Task: estimate the r2SCAN+U+rVV10 result for KAgMnI4 (I-4).
Answer: potassium electric field gradient (V_zz) 0.46 ×10²¹ V/m², K-site field-gradient asymmetry parameter 0.00, abs(C_Q) for K 0.678 MHz, highest zero-field quadrupole resonance frequency of the K nuclei 0.339 MHz, silver electric field gradient (V_zz) 2.11 ×10²¹ V/m² and Ag-site field-gradient asymmetry parameter 0.00

Task: estimate the r2SCAN result for La2Rh4PtSb3 (P-4m2).
Answer: lanthanum electric field gradient (V_zz) 6.27 ×10²¹ V/m², La-site field-gradient asymmetry parameter 0.05, abs(C_Q) for La 31.2 MHz and highest zero-field quadrupole resonance frequency of the La nuclei 6.69 MHz

Task: estimate the r2SCAN result for Ta6Mo5Ni (Immm).
Answer: nickel electric field gradient (V_zz) -0.56 ×10²¹ V/m², Ni-site field-gradient asymmetry parameter 0.49, abs(C_Q) for Ni 2.21 MHz and highest zero-field quadrupole resonance frequency of the Ni nuclei 1.15 MHz

Task: estimate the r2SCAN result for Ag7TaS6 (Cm).
Answer: tantalum electric field gradient (V_zz) -10.9 ×10²¹ V/m², Ta-site field-gradient asymmetry parameter 0.86, abs(C_Q) for Ta 836 MHz and highest zero-field quadrupole resonance frequency of the Ta nuclei 165 MHz

Task: estimate the r2SCAN result for Y12Fe6In (Im-3).
Answer: yttrium electric field gradient (V_zz) -5.80 ×10²¹ V/m², Y-site field-gradient asymmetry parameter 0.02, iron electric field gradient (V_zz) -5.39 ×10²¹ V/m², Fe-site field-gradient asymmetry parameter 0.32 and indium electric field gradient (V_zz) 0.00 ×10²¹ V/m²

Task: estimate the r2SCAN+rVV10 result for Fr4CrS4 (P42/nmc).
Answer: sulfur electric field gradient (V_zz) 5.03 ×10²¹ V/m², S-site field-gradient asymmetry parameter 0.21, abs(C_Q) for S 8.45 MHz and highest zero-field quadrupole resonance frequency of the S nuclei 4.25 MHz

Q: What does r2SCAN+U give for CuMn2(AsO4)2 (P-1)?
A: The copper electric field gradient (V_zz) is -9.61 ×10²¹ V/m², the Cu-site field-gradient asymmetry parameter is 0.09, the abs(C_Q) for Cu is 51.1 MHz, the highest zero-field quadrupole resonance frequency of the Cu nuclei is 25.6 MHz, the manganese electric field gradient (V_zz) is 3.57 ×10²¹ V/m² and the Mn-site field-gradient asymmetry parameter is 0.31.

Q: What does r2SCAN give for leucophane (NaCaBeSi2O6F)?
A: The fluorine electric field gradient (V_zz) is 5.57 ×10²¹ V/m² and the F-site field-gradient asymmetry parameter is 0.40.

Task: estimate the r2SCAN result for Y3AgAl8 (R3m).
Answer: silver electric field gradient (V_zz) -0.87 ×10²¹ V/m² and Ag-site field-gradient asymmetry parameter 0.00

Q: What does r2SCAN give for Y3ScRh4 (P4/mmm)?
A: The scandium electric field gradient (V_zz) is 0.25 ×10²¹ V/m², the Sc-site field-gradient asymmetry parameter is 0.00, the abs(C_Q) for Sc is 1.34 MHz and the highest zero-field quadrupole resonance frequency of the Sc nuclei is 0.286 MHz.

Q: What does r2SCAN+U give for K2Ca2NpO6 (C2/m)?
A: The potassium electric field gradient (V_zz) is -3.16 ×10²¹ V/m², the K-site field-gradient asymmetry parameter is 0.34, the abs(C_Q) for K is 4.61 MHz, the highest zero-field quadrupole resonance frequency of the K nuclei is 2.35 MHz, the calcium electric field gradient (V_zz) is 3.33 ×10²¹ V/m² and the Ca-site field-gradient asymmetry parameter is 0.05.

Q: What does r2SCAN give for VCoIr (P63/mmc)?
A: The vanadium electric field gradient (V_zz) is 3.16 ×10²¹ V/m², the V-site field-gradient asymmetry parameter is 0.00, the abs(C_Q) for V is 3.98 MHz, the highest zero-field quadrupole resonance frequency of the V nuclei is 0.853 MHz, the cobalt electric field gradient (V_zz) is 5.15 ×10²¹ V/m² and the Co-site field-gradient asymmetry parameter is 0.00.

Q: What does r2SCAN give for Y2Ag (Pnma)?
A: The silver electric field gradient (V_zz) is -7.52 ×10²¹ V/m² and the Ag-site field-gradient asymmetry parameter is 0.47.

Task: estimate the r2SCAN+rVV10 result for K3InP2 (Ibam).
Answer: indium electric field gradient (V_zz) 0.42 ×10²¹ V/m², In-site field-gradient asymmetry parameter 0.08, abs(C_Q) for In 7.76 MHz, highest zero-field quadrupole resonance frequency of the In nuclei 1.29 MHz, phosphorus electric field gradient (V_zz) -6.58 ×10²¹ V/m² and P-site field-gradient asymmetry parameter 0.07

Task: estimate the r2SCAN result for Sc2Cr3Si4 (P41212).
Answer: scandium electric field gradient (V_zz) -1.49 ×10²¹ V/m², Sc-site field-gradient asymmetry parameter 0.98, abs(C_Q) for Sc 7.90 MHz and highest zero-field quadrupole resonance frequency of the Sc nuclei 1.52 MHz

Q: What does r2SCAN+rVV10 give for NaPaSe2S (Cmcm)?
A: The selenium electric field gradient (V_zz) is 1.22 ×10²¹ V/m², the Se-site field-gradient asymmetry parameter is 0.99, the sulfur electric field gradient (V_zz) is -0.87 ×10²¹ V/m², the S-site field-gradient asymmetry parameter is 0.75, the abs(C_Q) for S is 1.45 MHz and the highest zero-field quadrupole resonance frequency of the S nuclei is 0.792 MHz.

Task: estimate the r2SCAN result for ZrIrPdCu (Pmmm).
Answer: zirconium electric field gradient (V_zz) 2.66 ×10²¹ V/m², Zr-site field-gradient asymmetry parameter 0.21, abs(C_Q) for Zr 11.3 MHz, highest zero-field quadrupole resonance frequency of the Zr nuclei 3.37 MHz, palladium electric field gradient (V_zz) 8.59 ×10²¹ V/m² and Pd-site field-gradient asymmetry parameter 0.60

Q: What does r2SCAN+U give for CrSnAsO6 (P42nm)?
A: The arsenic electric field gradient (V_zz) is -2.19 ×10²¹ V/m², the As-site field-gradient asymmetry parameter is 0.84, the abs(C_Q) for As is 16.5 MHz and the highest zero-field quadrupole resonance frequency of the As nuclei is 9.16 MHz.

Q: What does r2SCAN give for Sr4Au5Ge2 (P2/m)?
A: The germanium electric field gradient (V_zz) is 3.29 ×10²¹ V/m², the abs(C_Q) for Ge is 15.6 MHz and the highest zero-field quadrupole resonance frequency of the Ge nuclei is 2.58 MHz.

Task: estimate the r2SCAN+rVV10 result for BaPbHgCl6 (P-31c).
Answer: chlorine electric field gradient (V_zz) -7.41 ×10²¹ V/m², Cl-site field-gradient asymmetry parameter 0.81, abs(C_Q) for Cl 14.6 MHz and highest zero-field quadrupole resonance frequency of the Cl nuclei 8.07 MHz

Q: What does r2SCAN give for InAl3N4 (Cm)?
A: The indium electric field gradient (V_zz) is -4.39 ×10²¹ V/m², the In-site field-gradient asymmetry parameter is 0.67, the abs(C_Q) for In is 81.9 MHz and the highest zero-field quadrupole resonance frequency of the In nuclei is 13.1 MHz.

Task: estimate the r2SCAN+rVV10 result for RaSeF (C2/m).
Answer: radium electric field gradient (V_zz) 15.6 ×10²¹ V/m², Ra-site field-gradient asymmetry parameter 0.58, selenium electric field gradient (V_zz) 61.4 ×10²¹ V/m², Se-site field-gradient asymmetry parameter 0.09, fluorine electric field gradient (V_zz) -0.53 ×10²¹ V/m² and F-site field-gradient asymmetry parameter 0.27

Q: What does r2SCAN give for CaAu2In4 (Cmmm)?
A: The calcium electric field gradient (V_zz) is 1.87 ×10²¹ V/m², the Ca-site field-gradient asymmetry parameter is 0.13, the abs(C_Q) for Ca is 1.85 MHz and the highest zero-field quadrupole resonance frequency of the Ca nuclei is 0.396 MHz.

Task: estimate the r2SCAN result for Ti5Ag (Cmmm).
Answer: silver electric field gradient (V_zz) 2.57 ×10²¹ V/m² and Ag-site field-gradient asymmetry parameter 0.23